formula	symmetry	functional	E_above_hull [meV/atom]	E_coh [eV/atom]	density of states at the Fermi level [per eV per atom]	bare Sommerfeld coefficient [mJ/(mol K²)]	density [g/cc]
Ag3CrSe4	P-43m	r2SCAN+rVV10	203	3.15	0.52	9.84	4.98
AlGa4Zn2	R-3m	r²SCAN	131	2.43	0.37	6.09	6.11